First-principles data

We ran MACE-MPA-0 (machine-learned potential) on intermetallic NiAg3 (space group Pmmm, orthorhombic) (remark: doubtful: it relaxed to a cell whose proportions differ from the given one's by over 8%) and found that its shear modulus (VRH average) is 31.10 GPa, its VRH Young's modulus is 84.36 GPa, its ν_VRH is 0.356, its speed of sound (longitudinal, polycrystalline) is 3.777 km/s, its transverse elastic wave velocity in the polycrystal is 1.785 km/s and its Debye temperature Θ_D from the average sound velocity is 236.1 K.
When Mg3Zn11 (space group Immm) is calculated with r2SCAN, the ρλ along the worst axis is 11.0 ×10⁻¹⁶ Ω m².
When intermetallic HfPtCu4 (space group F-43m, cubic) is calculated with r2SCAN, the PDOS(E_F) of hafnium 5d orbitals per eV per atom of Hf is 0.43, the PDOS(E_F) of platinum 5d orbitals per eV per atom of Pt is 0.11 and the PDOS(E_F) of copper 3d orbitals per eV per atom of Cu is 0.12.
We ran r²SCAN+rVV10 on Pt3IrS8 (platinum iridium sulfide) (space group R-3m, rhombohedral) and found that its ρλ along the worst axis is 54.1 ×10⁻¹⁶ Ω m².
We ran r²SCAN+rVV10 with HSE06 band edges on a PtGe(001) [Pnma]/LiF(100) [Fm-3m] stack (remark: this method failed a lab check: a barrier's change between two metals on one substrate) and found that its n-type barrier height is 6.77 eV and its p-type barrier height is 5.08 eV.
We ran r2SCAN on BiScS2 (bismuth scandium sulfide) (space group R-3m, rhombohedral) and found that its intensity reflection coefficient at 450 nm is 28 %, its intensity reflection coefficient at 550 nm is 42 %, its intensity reflection coefficient at 633 nm is 33 % and its intensity reflection coefficient at 650 nm is 32 %.
We ran r2SCAN on Nb2Te2S (space group C2/m, monoclinic) and found that its mean S–neighbor distance (4 nearest neighbors) is 2.556 Å.
We ran r²SCAN shifted to the HSE06 gap on PbNiIO6 (space group P312, trigonal) and found that its theoretical absorption onset relative to the band gap is 0.03 eV, its direct absorption onset at α = 10 μm⁻¹ is 1.97 eV, its direct optical absorption coefficient α at λ = 589 nm is 16 per μm and its η_max of an ideal 0.5 μm thick solar cell (direct transitions only) is 25.5 %.